First-principles data

Q: What does DFT-r2SCAN give for LaZn₅ intermetallic [P6/mmm, no. 191]?
A: The superconducting temperature at other mu star (0.10) is 1.9 K and the superconducting temperature at other mu star (0.16) is 0.68 K.

Q: What does DFT-r2SCAN give for yttrium nickel germanide (Y₃Ni₂Ge₃) [Cmcm, no. 63]?
A: The superconducting temperature at other mu star (0.10) is 0.00 K and the superconducting temperature at other mu star (0.16) is 0.00 K.

Q: What does PBEsol + SOC give for ScPtIn [P-62m]?
A: The superconducting temperature at other mu star (0.10) is 1.9 K and the superconducting temperature at other mu star (0.16) is 0.71 K.

Q: What does DFT-r2SCAN give for full-Heusler Ni₂ZrSn?
A: The superconducting temperature at other mu star (0.10) is 3.7 K and the superconducting temperature at other mu star (0.16) is 2.1 K.

Task: estimate the DFT-r2SCAN result for yttrium ruthenium silicide (YRu₂Si₂) [I4/mmm, no. 139].
Answer: superconducting temperature at other mu star (0.10) 0.00 K and superconducting temperature at other mu star (0.16) 0.00 K

Q: What does DFT-r2SCAN give for L21 ScAg₂In?
A: The superconducting temperature at other mu star (0.10) is 0.12 K and the superconducting temperature at other mu star (0.16) is 0.00 K.

Q: What does DFT-r2SCAN give for strontium aluminum silicide (Sr₃Al₂Si₂) [Immm, no. 71]?
A: The superconducting temperature at other mu star (0.10) is 0.00 K and the superconducting temperature at other mu star (0.16) is 0.00 K.

Task: estimate the DFT-r2SCAN result for lanthanum platinum silicide (LaPtSi₂) [Cmcm, no. 63].
Answer: superconducting temperature at other mu star (0.10) 0.43 K and superconducting temperature at other mu star (0.16) 0.00 K

Q: What does DFT-r2SCAN give for rock-salt ThC [Fm-3m]?
A: The superconducting temperature at other mu star (0.10) is 8.1 K and the superconducting temperature at other mu star (0.16) is 4.1 K.

Task: estimate the PBEsol + SOC result for 1T-SiTe2 [P-3m1].
Answer: superconducting temperature at other mu star (0.10) 4.1 K and superconducting temperature at other mu star (0.16) 2.3 K

Q: What does DFT-r2SCAN give for ScZrNi₂Al₄ intermetallic [Amm2, no. 38]?
A: The superconducting temperature at other mu star (0.10) is 0.00 K and the superconducting temperature at other mu star (0.16) is 0.00 K.

Task: estimate the DFT-r2SCAN result for Nb3Ni2Si [Fd-3m].
Answer: superconducting temperature at other mu star (0.10) 5.0 K and superconducting temperature at other mu star (0.16) 2.5 K